We ran r²SCAN on MgTiRhIn [No. 99] and found that its hull distance is 17 meV/atom, its energy of cohesion is 4.07 eV per atom, its electronic density of states at the Fermi level N(EF) is 0.25 per eV per atom, its Sommerfeld parameter γ from the bare DOS at EF is 2.32 mJ/(mol K²) and its density is 6.80 g/cm³.
We ran r2SCAN+rVV10 on Y2AlSb [No. 38] and found that its hull distance is 95 meV/atom, its energy of cohesion is 4.67 eV per atom, its electronic density of states at the Fermi level N(EF) is 0.52 per eV per atom, its Sommerfeld parameter γ from the bare DOS at EF is 4.92 mJ/(mol K²), its density is 5.31 g/cm³ and its DFT+SOC formation energy is -0.862 eV per atom.
We ran r²SCAN on Mg16Al12Ge [No. 8] and found that its hull distance is 40 meV/atom, its energy of cohesion is 2.58 eV per atom, its electronic density of states at the Fermi level N(EF) is 0.36 per eV per atom, its Sommerfeld parameter γ from the bare DOS at EF is 24.6 mJ/(mol K²) and its density is 2.29 g/cm³.
We ran r2SCAN+rVV10 on AgTe2 [No. 205] and found that its hull distance is 10 meV/atom, its energy of cohesion is 2.76 eV per atom, its electronic density of states at the Fermi level N(EF) is 0.59 per eV per atom, its Sommerfeld parameter γ from the bare DOS at EF is 4.14 mJ/(mol K²), its density is 7.15 g/cm³ and its DFT+SOC formation energy is -0.032 eV per atom.